Computed values

r2SCAN+U+rVV10 run on NpTiI6 in P-31m finished: calculated least direct gap = 1.35 eV, calculated band gap with spin-orbit coupling = 0.49 eV
r²SCAN run on Rb3TlIn2O6 in C2/m finished: formation energy = -1.53 eV/atom
r²SCAN run on LaAg5Al7 in Imm2 finished: formation energy = -0.21 eV/atom
r²SCAN run on AgCuTl2Te4 in I-4, at the lattice parameters of AgCuIn2Te4 finished: calculated band gap = 0.00 eV